Calculated properties

PbTe [P6_3/mmc], +2.4% (11-20) biaxial strain, out-of-plane dimension fixed; GFN1-xTB (tight binding); lowest optical phonon at the zone centre (negative if imaginary) -43.93 cm⁻¹
RbCdCl2Br [P4/mmm], on the lattice of CsCdCl2Br; evGW@r2SCAN; calculated band gap 4.14 eV
K2(HCO3)F·H2O [P21/m], holes; HSE06 with spin–orbit coupling (remark: The holes are so heavy that they may hop rather than move in bands, which the calculation assumes); Seebeck coefficient at 300 K (doping 1e+18 per cm³) 819 μV/K; Seebeck coefficient at 300 K (doping 1e+19 per cm³) 621 μV/K; Seebeck coefficient at 300 K (doping 1e+20 per cm³) 422 μV/K; Seebeck coefficient at 300 K (doping 1e+21 per cm³) 218 μV/K
film of titanium monosilicide (001) (Pnma) on Zr2Se (010) (Pnnm); r2SCAN+rVV10; work of separation 3.07 J/m²; shortest distance across 2.55 Å; contact potential 0.195 eV